DFT results

## CuPtGaO4 (Imma)
r²SCAN results
elastic constant (C44): 80.4 GPa
elastic constant (C55): 67.3 GPa
elastic constant (C66): 48.0 GPa

## (011)-oriented FeAlF5 surface (Immm), top layer F, then Fe, from the bulk band edges
r²SCAN+U results
surface ionization energy: 5.67 eV

## lithium superoxide (Pbca)
r²SCAN+SOC results
valence spin splitting: 0.00 meV
valence spin splitting coefficient α: 0.00 eV Å
conduction spin splitting: 0.00 meV
conduction spin splitting coefficient α: 0.00 eV Å

## KMn5S8 (P-1)
HSE results
calculated band gap: 0.97 eV

## C4H20B4Cl2N2O6 (P-1), at 3 gigapascals
r²SCAN+D3(BJ) results
calculated band gap: 4.18 eV

## Mg2RuZn (Imm2)
r²SCAN results
absorption of a small sphere in water (400 to 700 nm): 14 μm²/μm³
absorption of a small sphere in water (700 to 1350 nm): 6.8 μm²/μm³

## CaMg4Zn2 (R-3m)
r²SCAN results
energy of formation: -0.09 eV/atom

## YZnSn2 (P4/nmm), Ru in dilute solid solution
r²SCAN results
remark: it replaces Zn; with a chemical potential of -0.14 eV for the replaced atom
heat of solution from its element: 0.02 eV